Calculated properties

* tetragonal MgPd14Sb (P4/mmm, tetragonal): DFT (r2SCAN) mean Bader basin volume (Mg) 5.4 Å³, mean Bader basin volume (Pd) 15.9 Å³, mean Bader basin volume (Sb) 16.1 Å³
* Y8Sn3AsTe4 (R-3m): r²SCAN+rVV10 mean Bader basin volume (Y) 17.1 Å³, mean Bader basin volume (Sn) 41.5 Å³, mean Bader basin volume (As) 36.4 Å³, mean Bader basin volume (Te) 41.9 Å³
* orthorhombic Sc5Rh6In (Cmmm, orthorhombic): DFT (r2SCAN) mean Bader basin volume (Sc) 10.0 Å³, mean Bader basin volume (Rh) 21.8 Å³, mean Bader basin volume (In) 16.4 Å³
* Zr8Ag (I4/mmm): DFT (r2SCAN) mean Bader basin volume (Zr) 21.9 Å³, mean Bader basin volume (Ag) 25.6 Å³
* x-C2S: DFT (r2SCAN) mean Bader basin volume (Ca) 12.4 Å³, mean Bader basin volume (Si) 2.8 Å³, mean Bader basin volume (O) 17.7 Å³
* orthorhombic CaNiAl3 (Pnma, orthorhombic): DFT (r2SCAN) mean Bader basin volume (Ca) 14.3 Å³, mean Bader basin volume (Ni) 29.2 Å³, mean Bader basin volume (Al) 15.2 Å³
* monoclinic Ti4RhIr (C2/m, monoclinic): DFT (r2SCAN) mean Bader basin volume (Rh) 20.7 Å³, mean Bader basin volume (Ir) 22.8 Å³
* tetragonal LaRuRhSi2 (I-4m2, tetragonal): DFT (r2SCAN) mean Bader basin volume (La) 20.4 Å³, mean Bader basin volume (Ru) 19.3 Å³, mean Bader basin volume (Rh) 19.2 Å³, mean Bader basin volume (Si) 15.0 Å³